DFT results

Q: What does DFT (LDA) give for MgPtO3 (Cmcm)?
A: The unit cell volume (Z = 4) is 196.0 Å³ and the volume per atom is 9.801 Å³.

Q: What does DFT-r2SCAN give for PbO2 (P42/nmc)?
A: The cell volume is 78.30 Å³ and the number of atoms in the cell is 6.

Q: What does DFT-HSE06 give for ZnCu4Hf (No. 216)?
A: The cell volume (24 atoms) is 330.9 Å³.

Task: estimate the DFT-r2SCAN result for Hf2GeP (No. 194).
Answer: cell volume (Z = 2) 152.4 Å³ and volume per atom 19.05 Å³

Task: estimate the PET-OMat-S+D3(BJ) (machine-learned potential) result for Cd2HgSSe2 (No. 8).
Answer: unit-cell volume 332.9 Å³ and number of formula units Z 2

Q: What does r²SCAN+rVV10 give for Ta7S12 (P-31m)?
A: The unit cell volume (19 atoms) is 349.6 Å³ and the volume per atom is 18.40 Å³.

Task: estimate the PET-OMat-S (machine-learned potential) result for hcp aluminum (No. 194).
Answer: cell volume 33.03 Å³, number of atoms in the cell 2 and volume per atom 16.52 Å³

Task: estimate the DFT-PBEsol result for Co4N (Pm-3m).
Answer: unit-cell volume 49.41 Å³ and number of atoms in the cell 5

Task: estimate the r²SCAN+rVV10 result for SrTaCu2As3 (C2).
Answer: unit cell volume 622.4 Å³ and number of formula units Z 4

Task: estimate the DFT-r2SCAN result for TiHfCN (No. 160).
Answer: cell volume (hexagonal axes) 131.6 Å³ and number of formula units Z 3

Task: estimate the DFT-r2SCAN result for Ba8Sr7PdO32 (No. 1).
Answer: unit cell volume (48 atoms) 756.0 Å³

Task: estimate the MACE-MPA-0 (machine-learned potential) result for Al2Ru (No. 139).
Answer: cell volume V 82.71 Å³, number of formula units Z 2 and volume per atom 13.79 Å³

Q: What does DFT-PBEsol give for CdK4P2 (No. 166)?
A: The unit cell volume (hexagonal axes, 21 atoms) is 738.2 Å³.

Q: What does PET-OMAD-S (machine-learned potential) give for AlGa2N3 (No. 21)?
A: The volume of the conventional unit cell is 265.9 Å³, the number of atoms in the cell is 24 and the volume per atom is 11.08 Å³.

Task: estimate the r²SCAN+D3(BJ) result for Ti4S5Te3 (P3m1).
Answer: conventional cell volume 267.7 Å³, number of formula units Z 1 and volume per atom 22.31 Å³

Q: What does r²SCAN0 give for Mg2PbSe2Te (No. 156)?
A: The volume of the conventional unit cell (Z = 1) is 148.9 Å³.

Task: estimate the optB86b-vdW result for Ge3Si5 (No. 6).
Answer: volume of the unit cell 169.9 Å³ and number of atoms in the cell 8

Task: estimate the PET-OMAD-S (machine-learned potential) result for sodium oxide (No. 225).
Answer: unit cell volume 170.1 Å³, number of atoms in the cell 12 and volume per atom 14.17 Å³

Q: What does r²SCAN+rVV10 give for Mg3I2Cl4 (No. 64)?
A: The unit cell volume is 977.4 Å³ and the number of formula units Z is 4.

Q: What does DFT-PBEsol give for TaSr2NO3 (No. 63)?
A: The conventional cell volume (28 atoms) is 407.7 Å³ and the volume per atom is 14.56 Å³.

Q: What does DFT-r2SCAN give for RuMg6O8 (No. 225)?
A: The volume of the conventional unit cell is 602.4 Å³, the number of atoms in the cell is 60 and the volume per atom is 10.04 Å³.

Q: What does DFT-r2SCAN give for Mg2SrWO6 (C2/m)?
A: The unit cell volume (20 atoms) is 265.7 Å³.

Task: estimate the DFT-PBEsol result for YLaSeS (No. 160).
Answer: unit-cell volume (hexagonal axes) 284.2 Å³ and number of formula units Z 3

Task: estimate the DFT-r2SCAN result for ZrLaNO2 (No. 51).
Answer: cell volume V 144.4 Å³ and number of atoms in the cell 10

Task: estimate the DFT-PBEsol result for LaNaSeSO8 (P3m1).
Answer: conventional cell volume 182.8 Å³, number of formula units Z 1 and volume per atom 15.23 Å³

Q: What does PET-OMat-S (machine-learned potential) give for NbVN2 (Pmm2)?
A: The unit cell volume (4 atoms) is 39.67 Å³ and the volume per atom is 9.918 Å³.

Q: What does DFT-r2SCAN give for Co5Zr (No. 216)?
A: The unit-cell volume (Z = 4) is 303.4 Å³.

Q: What does PET-OMAD-S (machine-learned potential) give for ZnMgTe2 (No. 166)?
A: The cell volume (hexagonal axes) is 291.5 Å³ and the number of formula units Z is 3.

Q: What does DFT-HSE06 give for GaInP2 (No. 26)?
A: The unit-cell volume is 183.4 Å³ and the number of formula units Z is 2.

Q: What does DFT-PBE give for GaTlCs2I3F3 (No. 160)?
A: The volume of the conventional unit cell (hexagonal axes, 30 atoms) is 1093 Å³.

Task: estimate the PBEsol+U result for Ti2CaBaO6 (No. 38).
Answer: unit cell volume 243.8 Å³ and number of atoms in the cell 20

Q: What does r²SCAN+rVV10 give for AuSbS3 (P21/m)?
A: The unit-cell volume (10 atoms) is 226.4 Å³.